Calculated properties

## CuBi₂CsS₄ [Cmc2₁, #36]
DFT-r2SCAN results
total spin moment: 0.00 μB per formula unit

## Al₂Co₂RhRuTa₂ [P-4m2, #115]
WC results
remark: another spin order may be lower
total spin moment: 2.08 μB per formula unit

## RuGaSr₄O₈ [Cmmm, #65]
DFT-r2SCAN results
magnetic moment: 0.00 μB/formula unit

## InMg₃Te₄ [Pm-3m, #221]
DFT-r2SCAN results
net moment: 0.00 μB/formula unit

## InSiTe3 [R-3]
r²SCAN+rVV10 results
magnetic moment: 0.00 μB/formula unit

## InNiLa₂O₆ [Pmc2₁, #26]
r²SCAN+U results
remark: the magnetic order is undecided
total magnetic moment: 1.0 μB per formula unit

## OsSn₅Hf₁₈O₄₈ [C2, #5]
DFT-r2SCAN results
remark: the magnetic order is undecided
net moment: 2.00 μB/formula unit

## CrB-type SrSi [Cmcm, #63]
DFT-r2SCAN results
total spin moment per formula unit: 0.00 μB

## MnLi₈O₆ [R-3, #148]
DFT-r2SCAN results
magnetic moment: 0.00 μB/formula unit

## Fe4Co3MnB4 [Amm2]
rSCAN results
remark: another spin order may be lower
magnetic moment: 16.38 μB/formula unit

## BaAgP [P63/mmc]
DFT-HSE06 results
total magnetic moment: 0.00 μB per formula unit

## ZrSc₃As₃S [P4/mmm, #123]
DFT-r2SCAN results
net magnetic moment: 0.00 μB per formula unit

## Ta₃HfB₈ [P6/mmm, #191]
DFT-r2SCAN results
magnetic moment per formula unit: 0.00 μB

## Fe2CoSn [Cmcm]
DFT-r2SCAN results
magnetic moment per formula unit: 7.38 μB

## Cr₂Ca₃O₈ [R-3c, #167]
DFT-r2SCAN results
total spin moment: 2.00 μB/formula unit

## antiperovskite InMn₃N [Pm-3m, #221]
DFT-r2SCAN results
total spin moment: 3.5 μB/formula unit